crystal	symmetry	method	remark	magnetic moment per formula unit [μB]
Li4FeH6	Im-3m	r2SCAN	-	0.00
HgCd4Te5	R3m	HSE06+D3	-	0.00
CoPt3Ni2	P4/mmm	r2SCAN	another spin order may be lower	4.84
K2Sn(OH)6	R-3	r²SCAN+rVV10	-	0.00